DFT results

At the hybrid DFT (HSE06) level, BaAg2SiSeS3 (space group P1) shows an electronic part of the relative permittivity (εel) of 5.50, a refractive index (RI) of 2.35, a birefringence magnitude of 0.156, a sub-bandgap reflectance of 0.162 and an electronic part of the polarisability (αel) of 27.5 Å³ per formula unit.
At the DFT (PBEsol) level, Pt2Al (space group Pmma) (under biaxial strain of +3% in the (001) plane) shows a DOS near EF (about ±0.4 eV) of 0.279 states/eV per atom, a strain energy per atom of 30.20 meV atom⁻¹ and a mean in-plane normal stress in the tension-positive convention of 10.55 GPa.
At the DFT (r2SCAN) level, the Nb_Hf–Si_Hf center in monoclinic hafnium dioxide (remark: some electrons of Si_Hf(-2) may be the host's own) shows a binding energy Eb (Nb_Hf′ + Si_Hf′′ -> (Nb_Hf–Si_Hf)′′′, energy released on pairing) of -0.18 eV.
According to DFT (r2SCAN), CaFe2Al2B (space group P4/mmm) has a d(log moment)/d(log volume) of 1.70 and a bulk modulus B of 89.0 GPa.
At the optPBE-vdW level, Si substituting for Al in ZrPt3Al2 (space group P63/mmc) (1 in 12) shows a DOS near EF (about ±0.4 eV) of 0.452 states/eV per atom.
According to hybrid DFT (HSE06), dicopper oxide (Cu2O) (space group Imma) has a calculated energy gap of 0.84 eV. Experiment gives Cu2O (Pn-3m) a band gap of 2.2 eV (0 K).
At the r2SCAN+U level, Fe2ScSnO6 (space group P1) shows a C11 of 318 GPa, a C12 of 159 GPa, a C13 of 131 GPa, a C22 of 299 GPa, a C23 of 124 GPa and a C33 of 256 GPa.
According to DFT (r2SCAN), La2SnO5 (space group Pnma) has an electric field gradient (EFG) Vzz at tin nuclei of -6.60 ×10²¹ V/m² and an asymmetry parameter of the electric field gradient at Sn of 0.94.
At the r2SCAN shifted to the HSE06 gap level, Y16Se16F15 (space group Pm) shows a static index of refraction (electronic only) of 2.25, an electronic part of the relative permittivity (εel) of 5.08 and a n(589 nm) of 2.33.
According to r2SCAN with HSE06 band edges, the V_O defect in CaFe2O4-type strontium indate (Wyckoff position 4c at (0.48, 0.25, 0.28), growth conditions giving the defect its lowest formation energy) (remark: further charges may be stable) has a formation energy for EF in the middle of the band gap of -0.41 eV.
At the PBEsol+SOC level, a neutral O vacancy (site 4 of 6) in SnTaNbO6 (space group Cm) (27-atom cell) shows a total spin magnetic moment of the cell of 1.994 μ_B, a maximum spin magnetic moment on a single atom of 1.176 μ_B and a maximum absolute site-resolved orbital moment m_orb of 0.095 μ_B.
At the r2SCAN shifted to the HSE06 gap level, CuScSe2 (space group Pnma) shows a static index of refraction (electronic only) of 3.01, an electronic part of the relative permittivity (εel) of 9.05, a n(589 nm) of 3.74, a birefringence Δn at long wavelengths of 0.146, a birefringence (λ = 589 nm) of 0.317 and an E_onset (direct absorption, α = 1/μm) of 2.13 eV.
At the r2SCAN with HSE06 band edges level, the N_S defect in Cu2In2TeS3 (space group C2) (2b site (0, 0.2, 0.5)) shows an E(-/0) - E_VBM of 0.16 eV and an E_CBM - E(-/0) of 0.88 eV.
According to DFT (r2SCAN), Ca2Rh5AlSi2 (space group P4/mbm) has a real part of the dielectric constant at a wavelength of 633 nm of 1.3 and an imaginary relative permittivity (2nk) at 633 nm of 19.
According to r2SCAN+rVV10, a hexagonal carbon (0001)/yttrium orthovanadate (100) junction (remark: this method failed a lab check: work of separation) has a work of separation of 0.297 J m⁻².
According to RPA@r2SCAN, VSi2 (space group Fddd) has a ΔE (vs. P6422 phase) of 23.80 meV atom⁻¹.